First-principles data

We ran r2SCAN on BaPd (space group Cmcm) and found that its unit-cell volume is 245.0 Å³ and its number of formula units Z is 4.